DFT-PBE predicts that trigonal Li2RhGaO4 (space group P-3m1) has a conventional cell volume of 93.76 Å³ and a number of atoms in the cell of 8.
PET-MAD-S 1.6 (machine-learned potential) predicts that TiSi (space group Cmcm) has a cell volume (8 atoms) of 118.5 Å³.
DFT-PBEsol predicts that trigonal HgZn2STe2 (space group P3m1) has a conventional cell volume of 161.5 Å³, a number of formula units Z of 1 and a volume per atom of 26.91 Å³.
DFT-PBE gives tetragonal Sn5STe4 (space group I4/mmm) a unit cell volume of 628.2 Å³ and a number of formula units Z of 2.
DFT-r2SCAN gives ZrCo (space group Cmcm) a conventional cell volume of 131.2 Å³ and a number of formula units Z of 4.
DFT-r2SCAN gives tetragonal GdMgSn (space group I4/mmm) a unit cell volume (12 atoms) of 312.5 Å³ and a volume per atom of 26.04 Å³.
DFT-PBEsol gives orthorhombic IrCo3Si2 (space group Pmc2_1) a cell volume (Z = 2) of 134.2 Å³.
rev-vdW-DF2 gives Pd2Si (space group Fm-3m) a conventional cell volume of 187.3 Å³ and a number of formula units Z of 4.
r2SCAN+rVV10 predicts that tetragonal zirconium silicon telluride (space group P4/nmm) has a cell volume of 134.0 Å³, a number of formula units Z of 2 and a volume per atom of 22.33 Å³.
PET-OMat-S (machine-learned potential) gives orthorhombic La2Cu4ZnHg3 (space group C222) a unit cell volume of 416.2 Å³ and a number of atoms in the cell of 20.
DFT-PBEsol gives orthorhombic Mn5Co6Al (space group Cmmm) a cell volume of 266.1 Å³ and a number of atoms in the cell of 24.
DFT-PBE gives orthorhombic LiYAlSi2 (space group Imm2) a unit cell volume (10 atoms) of 191.6 Å³.
DFT-PBEsol gives hexagonal Mg3PdGa2Al3 (space group P-62m) a unit-cell volume of 159.0 Å³, a number of atoms in the cell of 9 and a volume per atom of 17.66 Å³.
DFT-HSE06 gives cubic ordered Si0.5Ge0.125Sn0.375 (space group P-43m) a unit-cell volume (8 atoms) of 204.9 Å³.
DFT-PBE predicts that orthorhombic SnSi2Ge3 (space group Imm2) has a unit cell volume (12 atoms) of 294.1 Å³.
DFT-r2SCAN predicts that triclinic Ba3V4Ag3 (space group P-1) has a unit cell volume of 2226 Å³ and a number of formula units Z of 8.
PET-MAD-S 1.6 (machine-learned potential) gives RuRh3 (space group Pmmm) a volume of the conventional unit cell of 54.36 Å³ and a number of formula units Z of 1.
PET-OMat-S (machine-learned potential) predicts that tetragonal RhAl7 (space group P4/mmm) has a unit cell volume of 124.0 Å³, a number of formula units Z of 1 and a volume per atom of 15.50 Å³.
DFT-r2SCAN gives Sn2Sc2Se5 (space group Cm) a cell volume V (18 atoms) of 472.4 Å³ and a volume per atom of 26.25 Å³.
r2SCAN+U+rVV10 predicts that monoclinic CuAlF5 (space group C2/c) has a conventional cell volume of 308.3 Å³, a number of formula units Z of 4 and a volume per atom of 11.01 Å³.
revPBE predicts that cubic magnesium stannide has a unit cell volume (Z = 4) of 325.4 Å³.
PBEsol+D3 predicts that trigonal HgZn2SSe2 (space group P3m1) has a unit cell volume of 139.2 Å³ and a number of atoms in the cell of 6.
r2SCAN+D4 predicts that D022 TaPd3 (space group I4/mmm) has a unit cell volume of 120.6 Å³, a number of formula units Z of 2 and a volume per atom of 15.08 Å³.
r2SCAN+rVV10 gives triclinic LaMg2AsS5 (space group P-1) a volume of the conventional unit cell of 750.2 Å³ and a number of atoms in the cell of 36.
DFT-r2SCAN predicts that monoclinic Cu2(CH4N2S)(CN)2 (space group P2_1) has a conventional cell volume (Z = 2) of 338.5 Å³.
DFT-r2SCAN gives tetragonal Ni6InTe2 (space group I4mm) a unit cell volume of 272.3 Å³, a number of formula units Z of 2 and a volume per atom of 15.13 Å³.
MS1 predicts that Mg2Cd2SSe3 (space group P3m1) has a volume of the unit cell (8 atoms) of 215.8 Å³ and a volume per atom of 26.98 Å³.
DFT-PBE gives trigonal In2GaNSb2 (space group P3m1) a cell volume (6 atoms) of 161.8 Å³.
PET-OMat-S (machine-learned potential) gives Au2GaAsSe4 (space group I-4) a unit-cell volume (16 atoms) of 430.1 Å³.
DFT-PBEsol gives rhombohedral Zr2GaB (space group R-3m) a unit-cell volume (hexagonal axes, Z = 3) of 206.2 Å³.
r2SCAN+U gives triclinic Fe15O16 (space group P-1) a unit-cell volume (Z = 1) of 324.3 Å³ and a volume per atom of 10.46 Å³.
PET-OMat-S (machine-learned potential) predicts that CdCoNiIn (space group F-43m) (remark: not the ground state) has a unit cell volume (Z = 4) of 244.4 Å³.